Calculated properties

At the r²SCAN level, rhombohedral PdMgF6 [R-3, no. 148] shows a dimensionless Fröhlich coupling strength for electrons of 6.17, an α_h of 4.88, a polaron binding energy E_p (holes) of 331 meV and a mean polar LO phonon energy of 63 meV.
At the r²SCAN level, tetragonal VNb4Si3 [I4/mcm, no. 140] shows a nearest-neighbour Si–Si distance of 2.47 Å, a nearest-neighbour V–V distance of 2.47 Å, a shortest V–Si distance of 2.53 Å and a shortest Nb–Si distance of 2.64 Å.
According to r²SCAN, tetragonal Pt2CaSr2 [P4/mbm, no. 127] has a N(E_F) of 0.20 per eV per atom.
According to r²SCAN, an orthorhombic GaCoY(101) slab [Pnma, no. 62] (Y-terminated, with YGa beneath) has a μ_loc (topmost Co atoms) of 1.49 μB.
According to r²SCAN with HSE06 band edges, Cu vacancy in Cu2MgO4 [I41/a] (remark: further charges may be stable) has a ZPL energy for hole capture by the +1 charge state of 1.27 eV.
At the HSE06 level, TaMo6Cr [C2/m] (C2/m order) (remark: doubtful: it includes the strain energy of another functional's geometry) shows a formation energy per atom of 0.1 eV/atom.
According to r²SCAN, rhombohedral FeMnN2 [R3m, no. 160] has a shear modulus of 55.5 GPa, a Young's modulus of 149 GPa, a lateral contraction ratio ν of 0.34, a mass density of 5.33 g cm⁻³, a B of 158 GPa and an elastic anisotropy (universal index) of 0.57.
At the r²SCAN+rVV10 with HSE06 band edges level, a vacant Br site (Va_{Br}) in tetragonal AlCuBr4 [P-42c, no. 112] (chemical potentials set by the host's decomposition products) (remark: further charges may be stable) shows a defect formation energy at mid-gap of 2.36 eV.
At the vdW-DF2 level, monoclinic CdVI4 [C2/m, no. 12] shows a m_e* of 0.50 m_e.
At the r²SCAN+rVV10 with HSE06 band edges level, a RuAl(110)/HfO2(−111) (baddeleyite structure) stack shows a Φ_Bn of 2.02 eV.
At the HSE06 level, HfAu4Al [Cmmm] shows a theoretical E_g of 0.0 eV.
According to MACE-MPA-0 (machine-learned potential), ZnRh2NiC [P4/mmm] has a softest optical mode frequency at q = 0 (negative if unstable) of 84.17 cm^-1.
According to r²SCAN, La2NiCu3Sb4 [P-4m2] has a mean atomic volume of 21 Å³/atom.
According to r²SCAN+rVV10, orthorhombic Sc2SrTe4 [Pnma, no. 62] (remark: without LO-TO splitting) has a highest-frequency Γ mode without LO–TO splitting of 252 cm^-1.
At the r²SCAN+D4 level, tetragonal ZrLiAs [P4/nmm, no. 129] shows a formation energy per atom of -1.0 eV/atom.
At the phonons at Γ and the response to a field (r²SCAN+rVV10) level, chalcopyrite InAgS2 shows an ε_s (AMSET input) of 9.5 and an effective polar optical phonon energy ħω_po of 35 meV.
At the r²SCAN level, Ag7Cu(P2O7)4 [C2] shows a wavenumber of the lowest optical phonon at the Γ point of 33 cm^-1.
At the r²SCAN level, cubic NpSrCs2O6 [Fm-3m, no. 225] shows a n(Cs 5p) per atom summed over filled states of 5.9, a mean energy of the filled cesium 5p states measured from the Fermi level of -6.47 eV, a n(Np 6d) per atom summed over filled states of 1.8, a mean energy of the filled neptunium 6d states measured from the Fermi level of -3.05 eV, a n(Np 5f) per atom summed over filled states of 3.5 and a mean energy of the filled neptunium 5f states measured from the Fermi level of -2.06 eV.
At the r²SCAN level, tetragonal Ga4CuCa5 [P4/mmm, no. 123] shows a L* (CIELAB colour) of 84, a redness (a*) of 1, a CIE b* of 13 and a C*_ab of 13.
According to r²SCAN+rVV10, orthorhombic ZnBa2Sb2 [Ibam, no. 72] (T = 300 K) has an intragranular κ_lat along the a axis (grain size 100 nm) of 1.2 W m-1 K-1, a lattice thermal conductivity κ_L of an individual 100 nm crystallite along the b axis of 0.98 W m-1 K-1 and a c-axis κ_ph within one 100 nm crystallite of 1.5 W m-1 K-1.
According to r²SCAN+rVV10, TiTa2Se4S2 [P3m1] has a density of states at the Fermi level with spin-orbit coupling of 0.47 per eV per atom.
At the r²SCAN+rVV10 level, TlHgO [C2/m] (at 300 K) shows a median mean free path Λ of thermal energy carriers of 11 nm, a median v_g (heat carriers) of 1.2 km/s and a median lifetime of heat-carrying phonons of 10 ps.
At the HSE06+D3 level, chalcopyrite ZnSiSb2 shows a magnetic moment of 0.0 μB/atom.
According to r²SCAN, orthorhombic CsIOF4 [Pnma, no. 62] has a largest phonon frequency in the Brillouin zone of 900 cm^-1, a highest zone-center longitudinal optical phonon frequency of 900 cm^-1, a phonon band centre of 239 cm^-1, a Θ_D from the first moment of the phonon DOS of 458 K, a widest phononic band gap of 336 cm^-1 and a ZPE of 44.4 meV/atom.